1. AlBN$_{2}$ in Cm: DFT-PBEsol conventional cell volume (Z = 6) 219.4 Å³
2. Li6Cl4IBr in Cmmm: DFT (LDA) conventional cell volume (24 atoms) 431.6 Å³